Computed values

Task: estimate the r²SCAN+rVV10 result for orthorhombic ZrTaP in Pnma.
Answer: unit cell volume (Z = 4) 202.1 Å³

Q: What does PBE+U give for tetragonal BaSnHf₂O₆ in P4/mmm?
A: The cell volume is 144.9 Å³ and the number of atoms in the cell is 10.